r2SCAN with HSE06 band edges run on ScSb deposited on 4H-SiC(000-1) (remark: this method failed its lab check) finished: n-type SBH = 2.08 eV, p-type SBH = 1.06 eV
DFT-r2SCAN run on BaPd (P63/mmc) finished: N(E_F) = 0.23 per eV per atom
DFT-HSE06 run on Al2B2AsBi3 (C2) finished: computed minimum direct energy gap = 0.516 eV, hole conductivity effective mass (directional harmonic mean) = 0.078 m_0
HSE06 with spin–orbit coupling run on Ge/In0.25Ga0.75As0.625P0.375, pseudomorphic on Ge(110) finished: VBO (Ge relative to In0.25Ga0.75As0.625P0.375) = 0.661 eV, computed bandgap of Ge = 0.716 eV, computed bandgap of In0.25Ga0.75As0.625P0.375 = 1.401 eV
r2SCAN+rVV10 run on AlSb(110) (F-43m)/CuAlTe2(110) (I-42d) stack finished: work of interfacial separation = 1.23 J/m2, minimum distance across the interface d_min = 2.51 Å, interface dipole potential = -0.0114 eV
DFT-r2SCAN run on BaSi2O2N2 (Pbcn) finished: Bader partial charge averaged over Ba sites = 1.62 e, Bader partial charge averaged over Si sites = 3.23 e, Bader partial charge averaged over O sites = -1.62 e, Bader partial charge averaged over N sites = -2.41 e
DFT-r2SCAN run on In2Ti6N (P-3m1) finished: net magnetic moment μ = 0.00 Bohr magnetons per atom
r2SCAN+U shifted to the HSE06 gap run on Sn2FeMgO6 (P1) finished: computed absorption onset energy minus bandgap = 1.85 eV, photon energy at which the direct absorption coefficient reaches 10 μm⁻¹ = 4.57 eV, direct absorption coefficient at 589 nm = 0.16 per μm, limiting efficiency of a 0.5-micrometre-thick solar cell based on the direct absorption spectrum = 5.2 %
DFT-r2SCAN run on Sc3Ge (P4_2/n) finished: saturation magnetisation μ_0M_s = 0.20 T, spin polarization of the density of states at the Fermi level = -1 %
DFT-r2SCAN run on AlYLa6 (P4/mmm) finished: shear modulus of elasticity = 18.2 GPa, Young's modulus = 45.8 GPa, Poisson ratio (ν) = 0.26, ρ = 5.85 g cm⁻³, inverse volume compressibility = 31.7 GPa, universal anisotropy = 0.56
DFT-r2SCAN run on Pt6NiCo (P4/mmm) finished: computed electronic band gap E_g with SOC included = 0.00 eV
DFT-r2SCAN run on Ba2W2N5 (C2/m) finished: interband ε_2 at 3 eV = 4.0, interband ε_2 at 5 eV = 6.3
r2SCAN+rVV10 run on BaBiBSe4 (C2/m) finished: NN B–Se separation = 1.92 Å, NN Bi–Se separation = 2.66 Å, NN Ba–Se separation = 3.31 Å
r2SCAN+rVV10 run on Zn3Te2Se (Cc), absolute temperature 300 K finished: size of cubic forces relative to harmonic forces in per cent for classical thermal motion = 22, Γ_4ph as a percentage of Γ_total for heat-carrying phonons = 15, percentage of κ_lat carried by phonon coherences = 2
DFT-r2SCAN run on AlCuLa (C2/m) finished: ratio of absorption cross-section to particle volume for a small sphere suspended in water at wavelengths of 400 to 700 nm = 18 μm²/μm³, ratio of absorption cross-section to particle volume for a small sphere suspended in water at wavelengths of 700 to 1350 nm = 5.6 μm²/μm³
DFT-HSE06 run on CuAu5 (P-3m1) finished: ΔH_f = -0.02 eV per atom